Simulation summary

crystal & space group & method & result \\
\hline
CaHf(BO$_3$)$_2$ & No. 148 & GGA-PBE & unit cell volume (hexagonal axes, 30 atoms) 347.1 Å³ \\
SbAlPAs & No. 25 & GGA-PBE & unit cell volume (4 atoms) 107.5 Å³ \\
AgZn$_2$InO$_4$ & No. 121 & r2SCAN meta-GGA & unit cell volume 220.2 Å³; number of atoms in the cell 16 \\
HfWSi$_4$ & No. 13 & GGA-PBE & unit cell volume 178.9 Å³; number of formula units Z 2 \\